Simulation summary

crystal & symmetry & theory & remark & result \\
\hline
Ge2STe & Cm & PBEsol & - & cell volume V 182.2 Å³; number of atoms in the cell 8 \\
tetragonal P$_2$Ru$_2$Sc & I4/mmm, No. 139 & r²SCAN & - & cell volume V 146.7 Å³; number of formula units Z 2 \\
Mn3Co3Ge2 & Amm2 & r2SCAN+rVV10 & doubtful & cell volume V (16 atoms) 205.0 Å³; volume per atom 12.81 Å³ \\
tetragonal LiZn & P4$_2$/mmc, No. 131 & PBEsol & - & cell volume V (8 atoms) 112.7 Å³; volume per atom 14.09 Å³ \\
orthorhombic In$_4$S$_4$SeTe & Imm2, No. 44 & HSE06 & - & cell volume V 642.6 Å³; number of atoms in the cell 20 \\
orthorhombic CNbO$_4$ & Cmm2, No. 35 & r2SCAN+D4 & - & cell volume V (24 atoms) 367.7 Å³ \\
trigonal Bi$_2$Cd & P$\bar{3}$m1, No. 164 & r2SCAN+rVV10 & - & cell volume V 91.86 Å³; number of formula units Z 1 \\
monoclinic Au$_2$Cl$_6$Zr & C2/m, No. 12 & r2SCAN+rVV10 & - & cell volume V (Z = 2) 472.7 Å³; volume per atom 26.26 Å³ \\
trigonal Al$_3$GaN$_2$P$_2$ & P3m1, No. 156 & HSE06 & - & cell volume V 122.2 Å³; number of formula units Z 1 \\
beta-Mg3As2 & P-3m1 & r²SCAN & - & cell volume V 105.9 Å³; number of formula units Z 1 \\
TiCo5Si2 & P4/mmm & r²SCAN & - & cell volume V 89.36 Å³; number of atoms in the cell 8 \\
tetragonal GeLa$_5$Se$_4$ & I4/m, No. 87 & r²SCAN & - & cell volume V 581.4 Å³; number of atoms in the cell 20; volume per atom 29.07 Å³ \\